Task: estimate the r²SCAN result for AsSeS (I2_12_12_1).
Answer: ρ_calc 3.38 g/cm3 and cohesive energy 2.85 eV/atom

Q: What does r²SCAN+rVV10 give for CaB2Se4 (Cccm)?
A: The ρ_calc is 4.33 g/cm3, the energy relative to competing phases is 32 meV atom⁻¹ and the cohesive energy is 4.44 eV/atom.